- Ba₃OS₂ (P-3m1, #164): DFT-PBEsol E_f -2.21 eV/atom
- BaCu₃Si₂ (C2/m, #12): DFT-r2SCAN E_f -0.23 eV/atom
- Na3MnIn3Cl8 (R-3m): r2SCAN+U+rVV10 E_f -1.50 eV/atom
- PdTeCl2 (P-1): r2SCAN+rVV10 E_f -0.66 eV/atom